DFT results

NbSn₃ [Imm2]; DFT-r2SCAN; nearest neighbours (Nb–Sn) 2.85 Å; nearest neighbours (Sn–Sn) 2.97 Å
β-trisilicon tetranitride, nearest-neighbor C(N)–V(N) pair; DFT-r2SCAN (remark: C_N–v_N(-4) may not be converged; at or just beyond a band edge in HSE06); transition level above valence band (-3/-4) 5.34 eV
PtAlSi [F-43m]; DFT-r2SCAN; unscreened plasma energy of free electrons 7.27 eV; lowest plasmon 2.33 eV; width of clear window above plasmon 0.00 eV; plasmonic quality −ε1/ε2 at 633 nm 2.5; sunlight absorbed by an opaque piece 31 %; daylight through a 10 nm film 75 %
Zn₂AlAsO₆ [C2/c], at a temperature of 300 K; DFT-r2SCAN; lattice thermal conductivity within one 100 nm grain (a) 3.9 W/(m K); lattice thermal conductivity within one 100 nm grain (b) 5.7 W/(m K); lattice thermal conductivity within one 100 nm grain (c) 7.2 W/(m K)
Fe2Si [P4/mmm]; DFT-r2SCAN; largest spin moment within a sphere 2.87 μB
Li2BeSiO4 [C2221], at 300 K; DFT-r2SCAN; cubic forces at classical thermal displacements percent of harmonic 15; four phonon percent of heat carrying phonons scattering 5; tunnelling percent of conductivity 4
Rb₂Sr₂Ca₅ [P-3m1]; r²SCAN+rVV10; barrier to sliding 0.15 meV/Å²; barrier to sliding, at the harder gap if there are two 0.15 meV/Å²
Mg₂CrBi [P2/m]; r²SCAN+rVV10; net magnetic moment 0.2 μB per atom